Calculated properties

Calculations on cubic Ca3GeN (Pm-3m) with SevenNet-0 (machine-learned potential) yield a volume of the conventional unit cell (5 atoms) of 112.8 Å³.
Calculations on hexagonal Mn3Sn (P6_3/mmc) with r2SCAN meta-GGA yield a volume of the conventional unit cell of 132.0 Å³, a number of formula units Z of 2 and a volume per atom of 16.50 Å³.
Calculations on trigonal copper aluminum diselenide (P3m1) with MS-B86bl yield a cell volume V (4 atoms) of 88.89 Å³.
Calculations on TiTa2NbO8 (Cmmm) with r2SCAN meta-GGA yield a unit cell volume of 275.7 Å³ and a number of atoms in the cell of 24.
Calculations on orthorhombic Ag3Zn (Pmmn) with r2SCAN meta-GGA yield a conventional cell volume of 131.6 Å³ and a number of atoms in the cell of 8.
With DFT (PBEsol), we obtain for hexagonal vanadium nitride (P-62m) a unit cell volume of 54.18 Å³, a number of formula units Z of 3 and a volume per atom of 9.030 Å³.
Calculations on orthorhombic Be2Mg2STe3 (Pmm2) with r2SCAN meta-GGA yield a unit cell volume (8 atoms) of 201.8 Å³.
Calculations on orthorhombic perovskite barium metaplumbate with r2SCAN meta-GGA yield a conventional cell volume of 317.0 Å³ and a number of atoms in the cell of 20.
Calculations on AlB2-type zirconium diboride with DFT-LDA yield a cell volume V of 29.50 Å³ and a number of formula units Z of 1.
Calculations on monoclinic Gd2Se8Si2Sr (Cc) with PBE+U yield a unit cell volume of 1419 Å³ and a number of formula units Z of 4.
Calculations on hexagonal BaHIS (P6_3mc) with r2SCAN meta-GGA yield a unit-cell volume of 272.5 Å³, a number of formula units Z of 2 and a volume per atom of 34.06 Å³.
With vdW-DF2, we obtain for tetragonal CdMgO2 (P4/mmm) a cell volume V of 50.33 Å³ and a number of formula units Z of 1.
Calculations on AlNbO4 (Pm) with HSE06 hybrid DFT yield a unit cell volume (24 atoms) of 283.4 Å³.
Calculations on monoclinic Ge2O6Ta (Pc) with r2SCAN meta-GGA yield a unit-cell volume of 798.5 Å³ and a number of atoms in the cell of 72.
Calculations on ScFePt2 (C2/m) with HSE06 hybrid DFT yield a cell volume V of 124.9 Å³ and a number of atoms in the cell of 8.
Calculations on orthorhombic Co2Ni3Pd2 (Imm2) with EAM (force field) yield a unit-cell volume (14 atoms) of 171.9 Å³.
Calculations on pyrite-type PtP2 (Pa-3) with DFT (PBEsol) yield a volume of the conventional unit cell (Z = 4) of 184.6 Å³.
Calculations on trigonal CN2NbW2 (P3m1) with PET-OMat-S (machine-learned potential) yield a volume of the unit cell of 153.2 Å³, a number of atoms in the cell of 12 and a volume per atom of 12.77 Å³.
With r2SCAN meta-GGA, we obtain for ScAuCd (P4/mmm) a unit cell volume of 117.7 Å³ and a number of atoms in the cell of 6.
Calculations on monoclinic Cl2H4O2Sr (C2/m) with DFT (PBEsol) (remark: doubtful) yield a cell volume V (18 atoms) of 308.4 Å³.
With DFT-LDA, we obtain for hexagonal CuNiTa (P6_3/mmc) a unit-cell volume (6 atoms) of 77.37 Å³.
Calculations on trigonal CuF6GaNa (P-31c) with r2SCAN meta-GGA yield a unit cell volume of 224.5 Å³, a number of formula units Z of 2 and a volume per atom of 12.47 Å³.
Calculations on monoclinic AgCa8Ga2 (C2/m) with r2SCAN meta-GGA yield a unit cell volume of 687.5 Å³ and a number of formula units Z of 2.
Calculations on monoclinic Cr2HfP12 (C2/c) with DFT (PBE) yield a cell volume V (Z = 4) of 959.4 Å³.